DFT results

r2SCAN+rVV10 predicts that PtSeS (space group P3m1) (evaluated at temperature T = 300 K) has a κL along a of 82 W/mK, a κL along b of 82 W/mK and a c-axis phonon thermal conductivity kph of 4.0 W/mK.
HSE06 gives CeBr3Cl (space group Imma) a computed band gap of 1.9 eV.
CAM-B3LYP+SOC predicts that BiAlO3 (space group R3c) (on the lattice of InAlO3) has a computed minimum direct band gap of 6.228 eV.
HSE06 gives the Hf 4f7/2 level in zircon-type HfSiO4 an electron binding energy with the valence band edge Ev taken as zero of 13.82 eV.